{"formula": "Na3HgAs", "sg": "P21/m, monoclinic", "xc": "r²SCAN+rVV10 shifted to the HSE06 gap", "calculated onset above band gap [eV]": 0.20, "onset of direct absorption at 10 per μm [eV]": 1.23, "direct absorption at 589 nm [per μm]": 62, "efficiency of an ideal solar cell 0.5 μm thick by direct absorption [%]": 8.7}
{"formula": "AlBS3", "sg": "Cmc21, orthorhombic", "xc": "r²SCAN+rVV10", "elastic constant (C44) [GPa]": 8.2, "elastic constant (C55) [GPa]": 68.1, "elastic constant (C66) [GPa]": 16.4}